DFT results

| formula | symmetry | system | theory | remark | result |
|---|---|---|---|---|---|
| NaBH4 (sodium borohydride) | P42/nmc | - | rVV10 | in the model cell's axes, which needn't be the real crystal's | elastic constant C11 44.8 GPa; elastic constant C12 10.5 GPa; elastic constant C13 13.2 GPa; elastic constant C33 48.9 GPa; elastic constant C44 9.3 GPa; elastic constant C66 9.1 GPa |
| Fe6CSi2 | P-62m | spins ferromagnetic | DFT-PBEsol | doubtful: the cell is unstable against strain in DFT | elastic constant C11 263.9 GPa; elastic constant C12 286.5 GPa; elastic constant C13 176.4 GPa; elastic constant C33 249.8 GPa; elastic constant C44 155.8 GPa |
| RuPtPdCu | F-43m | - | MACE-MPA-0 (machine-learned potential) | - | elastic constant C11 122.6 GPa; elastic constant C12 216.8 GPa; elastic constant C44 78.20 GPa |
| LiCuSe | P-6m2 | - | SevenNet-l3i5 (machine-learned potential) | - | elastic constant C11 63.14 GPa; elastic constant C12 182.5 GPa; elastic constant C13 9.88 GPa; elastic constant C33 47.66 GPa; elastic constant C44 -1.12 GPa |